Simulation summary

Crystal	Space group	Method	Result
MgHg<sub>2</sub>SSe<sub>2</sub>	#36	PET-MAD-S 1.6 (machine-learned potential)	unit cell volume (24 atoms) 655.2 Å³
Pd<sub>2</sub>CdZn<sub>6</sub>	#189	r2SCAN meta-GGA	unit cell volume 135.6 Å³; number of atoms in the cell 9
NCl	#216	rev-vdW-DF2	unit cell volume (Z = 4) 137.5 Å³; volume per atom 17.19 Å³
ScTi<sub>5</sub>Co<sub>6</sub>	#71	PET-OMat-S (machine-learned potential)	unit cell volume (24 atoms) 325.8 Å³
BaMn<sub>2</sub>P<sub>2</sub>	#139	SevenNet-0 (machine-learned potential)	unit cell volume (Z = 2) 188.3 Å³; volume per atom 18.83 Å³
B2 HfRu	Pm-3m	DFT-LDA	unit cell volume (2 atoms) 32.20 Å³
NaWO<sub>3</sub>	#2	r2SCAN meta-GGA	unit cell volume 934.4 Å³; number of atoms in the cell 80
Mn<sub>2</sub>FePtNi<sub>2</sub>	#99	DFT (PBEsol)	unit cell volume 74.01 Å³; number of atoms in the cell 6; volume per atom 12.34 Å³
orthorhombic tridymite (SiO<sub>2</sub>)	#20	DFT (PBEsol)	unit cell volume 369.1 Å³; number of formula units Z 8
Ga<sub>5</sub>N<sub>4</sub>As	#160	PET-MAD-S 1.6 (machine-learned potential)	unit cell volume (hexagonal axes, 30 atoms) 395.0 Å³
CaPdPtGe2	I-4m2	r2SCAN meta-GGA	unit cell volume 187.8 Å³; number of atoms in the cell 10
FeCoPt	#156	SevenNet-l3i5 (machine-learned potential)	unit cell volume (Z = 1) 37.71 Å³; volume per atom 12.57 Å³